Simulation summary

MnFeIr2Co2In2 (#23) was studied in SevenNet-0 (machine-learned potential), where its volume of the unit cell equals 466.3 Å³ and its number of formula units Z equals 4. Within GGA-PBEsol, Mg4ZnS5 (#119) is found to have a unit cell volume (20 atoms) of 437.1 Å³ and a volume per atom of 21.86 Å³. Within HSE, AgAuO2 (#14) is found to have a unit cell volume of 118.2 Å³ and a number of atoms in the cell of 8. Within SevenNet-l3i5 (machine-learned potential), ScYO3 (#155) is found to have a volume of the unit cell (hexagonal axes, 30 atoms) of 402.0 Å³ and a volume per atom of 13.40 Å³. Within r2SCAN+rVV10, NiCu2GeP4 (#1) is found to have a volume of the unit cell of 1245 Å³, a number of atoms in the cell of 80 and a volume per atom of 15.56 Å³. Within SevenNet-l3i5 (machine-learned potential), Mg3CdF8 (#12) is found to have a unit cell volume (24 atoms) of 298.0 Å³. Within HSE12, Cu3Si (#194) is found to have a conventional cell volume of 96.26 Å³ and a number of atoms in the cell of 8. Within PET-MAD-S 1.6 (machine-learned potential), FrGaP (Immm) is found to have a volume of the conventional unit cell of 412.0 Å³ and a number of atoms in the cell of 12. Within GGA-PBE, Ti3B2S2 (#187) is found to have a conventional cell volume of 83.86 Å³ and a number of formula units Z of 1. Os2NBr8 (#2) was studied in r2SCAN+rVV10, where its unit cell volume (11 atoms) equals 294.2 Å³. Ta4RePt2 (#11) was studied in r²SCAN, where its volume of the conventional unit cell (Z = 2) equals 232.8 Å³ and its volume per atom equals 16.63 Å³. Within HSE, CaInNO (#29) is found to have a unit-cell volume of 266.6 Å³, a number of atoms in the cell of 16 and a volume per atom of 16.66 Å³.